First-principles data

We ran HSE06 + spin-orbit coupling on the In$_{0.75}$Ga$_{0.25}$As$_{0.375}$Sb$_{0.625}$/Al$_{0.9375}$Ga$_{0.0625}$Sb heterojunction on a (110) GaSb substrate and found that its conduction band discontinuity ΔE$_{c}$ (positive if higher in the second layer) is 0.925 eV, its valence band discontinuity ΔE$_{v}$ (positive if higher in the first layer) is 0.348 eV and its theoretical bandgap of the second layer is 1.399 eV.